First-principles data

HSE gives a Ti–La defect pair (TiHf–LaZr) in HfZrO$_{4}$ [Pc, #7] (long-range-ordered alloy) (remark: the host may rearrange around La_Zr–Ti_Hf(+1); shallow levels aren't counted) an upper limit of the stable charge-state range of 1 e.

r²SCAN predicts that FeSi$_{4}$P$_{4}$ [P1, #1] has a closest Si–P contact distance of 2.22 Å and a closest Fe–Si contact distance of 2.25 Å.

r2SCAN+rVV10 gives Rb$_{2}$NpO$_{2}$Br$_{4}$ [C2/m, #12] a net spin moment of 0.00 Bohr magnetons per atom.

r²SCAN predicts that the (100) face of MgZnB$_{24}$C$_{4}$ [Imm2, #44] has a surface ionisation energy of 4.55 eV.

r²SCAN predicts that Co3InN [Pm-3m] has a magnetization of 0.69 T and a P(E$_{F}$) of -51 %.

r²SCAN predicts that the (101) surface of ScRh2Ge [I4/mmm] (ending in half a plane of Sc over Rh) has an electron work function of 2.82 eV.

r²SCAN gives Eu$_{2}$Te$_{4}$O$_{11}$ [C2/c, #15] an enthalpy of formation of -1.78 eV atom⁻¹.

r2SCAN+SOC predicts that electrons in the conduction band of W$_{3}$MoSe$_{8}$ [P-6m2, #187] (remark: The undoped crystal's own electrons and holes change the coefficient by 10 μV/K or more up to 10¹⁸ per cm³ at 900 K, and the second set's often at heavier doping and lower temperature too. Those values hang on the gap, and on giving electrons and holes the same relaxation time. r2SCAN usually makes a gap too narrow. HSE06 gives these bands a gap of 1.30 eV) has a S (900 K, doping 1e+18 cm⁻³) of -520 μV K⁻¹, a S (900 K, doping 1e+19 cm⁻³) of -523 μV K⁻¹, a S (900 K, doping 1e+20 cm⁻³) of -330 μV K⁻¹ and a S (900 K, doping 1e+21 cm⁻³) of -148 μV K⁻¹.

r2SCAN+U+rVV10 predicts that Tl$_{3}$Co$_{2}$Br$_{8}$ [P-1, #2] has an enthalpy of formation of -0.68 eV atom⁻¹.

r²SCAN gives HoHP$_{4}$O$_{12}$ [P2$_{1}$/c, #14] an O 2p electron count per atom (filled states) of 5.0 and a normalized first moment of the occupied O 2p projected density of states about the VBM of -2.83 eV.

r²SCAN predicts that AlRuIrO$_{6}$ [P-31c, #163] has an enthalpy of formation of -1.57 eV atom⁻¹.

r2SCAN+rVV10 predicts that SnAsN [P2$_{1}$/c, #14] has an imaginary part of the interband dielectric function at 3 eV of 5.9 and an imaginary part of the interband dielectric function at 5 eV of 6.5.

r²SCAN gives V$_{3}$Fe$_{5}$Zn$_{2}$ [Cmmm, #65] a maximum local magnetic moment of 2.71 Bohr magnetons, a magnetization of 0.00 T and an absolute value of the spin polarization at E$_{F}$ of 0.00 %.

r²SCAN predicts that CoNi$_{8}$Cu$_{2}$ [C2/m, #12] has a Co 3d electron count per atom (filled states) of 7.7, a normalized first moment of the occupied Co 3d projected density of states about E$_{F}$ of -3.11 eV, a Ni 3d electron count per atom (filled states) of 8.8, a normalized first moment of the occupied Ni 3d projected density of states about E$_{F}$ of -2.25 eV, a Cu 3d electron count per atom (filled states) of 9.7 and a normalized first moment of the occupied Cu 3d projected density of states about E$_{F}$ of -3.09 eV.

WC gives TaNi$_{5}$ [P-62m, #189] (uniaxially strained by -4.5% along [0001]) (remark: doubtful: the average over energy may be far from the value at the Fermi level itself, and can even change the other way) a density of electronic states g(E) within roughly 0.2 eV on either side of the Fermi level of 0.745 states/eV per atom.

HISS predicts that LaAl$_{2}$Si$_{2}$ [P-3m1, #164] has a lowest optical-branch frequency at the BZ center (negative for an imaginary mode) of 139.7 cm⁻¹.

HSE06+D3(BJ) gives HfPt$_{2}$S$_{2}$Se$_{4}$ [Cm, #8] (remark: doubtful: it includes the strain energy of another functional's geometry) an enthalpy of formation of -0.83 eV atom⁻¹.

HSE gives MgCd$_{3}$B$_{8}$ [P6/mmm, #191] a calculated band gap E$_{g}$ of 0.00 eV.

r²SCAN predicts that Na$_{5}$MoO$_{4}$N [Cmcm, #63] has an average net Bader charge per Na atom of 0.86 e, an average net Bader charge per Mo atom of 2.50 e, an average net Bader charge per O atom of -1.36 e and an average net Bader charge per N atom of -1.37 e.

HSE gives Sc2AuTl [P4/mmm] an enthalpy of formation of -0.61 eV atom⁻¹.

r2SCAN+SOC gives Ni$_{14}$IrZn [Amm2, #38] an anisotropy field of 1.2 T, a magnetic hardness parameter κ of 0.95, an upper limit of the energy product of 92 kJ/m³ and a spin magnetisation of 0.68 T.

r2SCAN+rVV10 gives non-crystalline Si–C (67 at.% Si and 33 at.% C, mass density 2.352 g cm⁻³) (remark: a learned potential made the glass) an E of 143.010 GPa, an average bond length of 2.083 Å, a formation energy per atom of 0.289 eV atom⁻¹ and a scalar pressure of -6.712 GPa.

optPBE-vdW predicts that tetragonal SrCuO$_{2}$ has a volume of 13.7 Å3/atom.

r²SCAN predicts that Mn$_{5}$Co$_{6}$Al [Cmmm, #65] has a modulus of rigidity of 126 GPa and an E of 313 GPa.

r²SCAN gives KCuHfSeS$_{2}$ [Cmcm, #63] a volume of 22.7 Å3/atom.

r²SCAN gives the (0001) face of LiNiSb$_{2}$ [P-3m1, #164] (spin polarization neglected) an electron work function of 2.59 eV.

MACE-MPA-0 (machine-learned potential) gives Zr$_{3}$W$_{3}$Ge$_{2}$Si [P-62m, #189] (remark: without LO-TO splitting) a highest Γ-point phonon frequency of 430 cm⁻¹.

r2SCAN+rVV10 gives Ba4Bi2O [I4mm] a modulus of rigidity of 20 GPa and an E of 50 GPa.

r²SCAN predicts that MgPt$_{5}$Zn$_{2}$ [I4/mmm, #139] has a volume of 14.7 Å3/atom.

r2SCAN+rVV10 with HSE06 band edges predicts that the Fm-3m RbBr(100)/P-3m1 HfS$_{2}$(0001) heterojunction has a VBO (RbBr relative to HfS$_{2}$) of 0.262 eV and a CBO (RbBr relative to HfS$_{2}$) of 3.78 eV.

r2SCAN+SOC gives Co$_{2}$Ni$_{5}$ [C2/c, #15] a spin magnetisation of 1.16 T.

r²SCAN gives TiCrAl [Amm2] a volume of 15.6 Å3/atom.